DFT results

DFT (r2SCAN) predicts that BaCdSbCl (P4/nmm) has a conventional cell volume of 244.9 Å³ and a number of atoms in the cell of 8.
EAM (force field) gives CoPt₂Ni₂ (Imm2) a conventional cell volume (Z = 2) of 124.0 Å³.
DFT (PBEsol) predicts that Ba₂MgAu (P4/mmm) has a conventional cell volume (4 atoms) of 137.4 Å³.
DFT (r2SCAN) predicts that Sc₃CoAl₃Ge₂ (P-62m) has a conventional cell volume (Z = 1) of 151.0 Å³.
DFT (PBEsol) gives Re₃Fe₃Ni₂ (Amm2) a conventional cell volume (Z = 2) of 191.8 Å³.
DFT (PBEsol) gives ordered Hf₀.₂₅Ti₀.₇₅O₂ (Amm2) a conventional cell volume (24 atoms) of 262.8 Å³.
DFT (r2SCAN) predicts that Ca₂NiPdZn (Imm2) has a conventional cell volume (Z = 2) of 200.8 Å³.
DFT (PBE) gives R8 Si (R-3) a conventional cell volume (hexagonal axes) of 437.1 Å³ and a number of atoms in the cell of 24.
DFT (PBEsol) gives BaSr₂Ti₃O₉ (Cmmm) a conventional cell volume (30 atoms) of 363.0 Å³.
DFT (r2SCAN) predicts that Ba₄PbO₅ (I4) has a conventional cell volume of 412.7 Å³ and a number of formula units Z of 2.
r2SCAN+rVV10 gives La₃Ac₂Ni₆Si₆ (I4/mmm) a conventional cell volume of 655.9 Å³ and a number of formula units Z of 2.
PET-OMat-S (machine-learned potential) predicts that LaCuP₂ (I-4m2) has a conventional cell volume of 155.7 Å³ and a number of formula units Z of 2.